Simulation summary

## Na2BaMg(PO4)2 (space group P-3, No. 147)
r2SCAN meta-GGA results
rms displacement of Na along c at 298 K: 0.135 Å
298 K rms displacement ⟨u_⊥c²⟩^(1/2) of sodium atoms: 0.116 Å
rms displacement of Ba along c at 298 K: 0.069 Å
298 K rms displacement ⟨u_⊥c²⟩^(1/2) of barium atoms: 0.105 Å
rms displacement of Mg along c at 298 K: 0.074 Å
298 K rms displacement ⟨u_⊥c²⟩^(1/2) of magnesium atoms: 0.077 Å

## Na2Mg(SeO4)2·2H2O (space group P-1, No. 2)
r2SCAN meta-GGA results
rms displacement of Na along the a axis at 298 K: 0.132 Å
r.m.s. amplitude of vibration of sodium parallel to the b axis at 298 K: 0.135 Å
rms displacement of Na along c at 298 K: 0.169 Å
rms displacement of Mg along the a axis at 298 K: 0.094 Å
r.m.s. amplitude of vibration of magnesium parallel to the b axis at 298 K: 0.100 Å
rms displacement of Mg along c at 298 K: 0.095 Å

## NaNd(SO4)2 (space group P-1)
r2SCAN meta-GGA results
rms displacement of S along the a axis at 298 K: 0.079 Å
r.m.s. amplitude of vibration of sulfur parallel to the b axis at 298 K: 0.082 Å
rms displacement of S along c at 298 K: 0.086 Å
rms displacement of O along the a axis at 298 K: 0.105 Å
r.m.s. amplitude of vibration of oxygen parallel to the b axis at 298 K: 0.112 Å
rms displacement of O along c at 298 K: 0.116 Å

## tetragonal bismuth(III) oxychloride (space group P4/nmm, No. 129)
r²SCAN+rVV10 results
rms displacement of Bi along c at 298 K: 0.092 Å
298 K rms displacement ⟨u_⊥c²⟩^(1/2) of bismuth atoms: 0.084 Å
rms displacement of O along c at 298 K: 0.095 Å
298 K rms displacement ⟨u_⊥c²⟩^(1/2) of oxygen atoms: 0.079 Å
rms displacement of Cl along c at 298 K: 0.104 Å
298 K rms displacement ⟨u_⊥c²⟩^(1/2) of chlorine atoms: 0.109 Å

## Cu3(OH)2F4 (space group P21/c)
r2SCAN meta-GGA results
rms displacement of H along the a axis at 298 K: 0.157 Å
r.m.s. amplitude of vibration of hydrogen parallel to the b axis at 298 K: 0.117 Å
rms displacement of H along c at 298 K: 0.159 Å
rms displacement of F along the a axis at 298 K: 0.121 Å
r.m.s. amplitude of vibration of fluorine parallel to the b axis at 298 K: 0.123 Å
rms displacement of F along c at 298 K: 0.100 Å

## Cu2NiO4 (space group C2/c)
r²SCAN+U results
rms displacement of O along the a axis at 298 K: 0.080 Å
r.m.s. amplitude of vibration of oxygen parallel to the b axis at 298 K: 0.070 Å
rms displacement of O along c at 298 K: 0.078 Å

## CaCl2-type calcium dibromide
r²SCAN+rVV10 results
rms displacement of Ca along the a axis at 298 K: 0.145 Å
r.m.s. amplitude of vibration of calcium parallel to the b axis at 298 K: 0.140 Å
rms displacement of Ca along c at 298 K: 0.127 Å
rms displacement of Br along the a axis at 298 K: 0.167 Å
r.m.s. amplitude of vibration of bromine parallel to the b axis at 298 K: 0.165 Å
rms displacement of Br along c at 298 K: 0.146 Å

## CuMg2InSe4 (space group Cm, No. 8)
r²SCAN+rVV10 results
rms displacement of Cu along the a axis at 298 K: 0.160 Å
r.m.s. amplitude of vibration of copper parallel to the b axis at 298 K: 0.148 Å
rms displacement of Cu along c at 298 K: 0.170 Å
rms displacement of Mg along the a axis at 298 K: 0.139 Å
r.m.s. amplitude of vibration of magnesium parallel to the b axis at 298 K: 0.132 Å
rms displacement of Mg along c at 298 K: 0.137 Å

## RbSO2F (rubidium fluorosulfite) (space group P21/m, No. 11)
r2SCAN meta-GGA results
rms displacement of Rb along the a axis at 298 K: 0.151 Å
r.m.s. amplitude of vibration of rubidium parallel to the b axis at 298 K: 0.163 Å
rms displacement of Rb along c at 298 K: 0.167 Å
rms displacement of S along the a axis at 298 K: 0.143 Å
r.m.s. amplitude of vibration of sulfur parallel to the b axis at 298 K: 0.171 Å
rms displacement of S along c at 298 K: 0.153 Å

## BaGaAlSe4 (space group P4/nbm, No. 125)
r²SCAN+rVV10 results
rms displacement of Ba along c at 298 K: 0.145 Å
298 K rms displacement ⟨u_⊥c²⟩^(1/2) of barium atoms: 0.109 Å
rms displacement of Ga along c at 298 K: 0.085 Å
298 K rms displacement ⟨u_⊥c²⟩^(1/2) of gallium atoms: 0.119 Å
rms displacement of Al along c at 298 K: 0.092 Å
298 K rms displacement ⟨u_⊥c²⟩^(1/2) of aluminum atoms: 0.113 Å

## BaCaMgSbP (space group Cmc21)
r²SCAN+rVV10 results
rms displacement of Mg along the a axis at 298 K: 0.098 Å
r.m.s. amplitude of vibration of magnesium parallel to the b axis at 298 K: 0.099 Å
rms displacement of Mg along c at 298 K: 0.115 Å
rms displacement of Sb along the a axis at 298 K: 0.092 Å
r.m.s. amplitude of vibration of antimony parallel to the b axis at 298 K: 0.098 Å
rms displacement of Sb along c at 298 K: 0.098 Å

## Hf3Nb2Ga3 (space group P63/mcm, No. 193)
r2SCAN meta-GGA results
rms displacement of Hf along c at 298 K: 0.069 Å
298 K rms displacement ⟨u_⊥c²⟩^(1/2) of hafnium atoms: 0.065 Å
rms displacement of Nb along c at 298 K: 0.055 Å
298 K rms displacement ⟨u_⊥c²⟩^(1/2) of niobium atoms: 0.063 Å
rms displacement of Ga along c at 298 K: 0.082 Å
298 K rms displacement ⟨u_⊥c²⟩^(1/2) of gallium atoms: 0.065 Å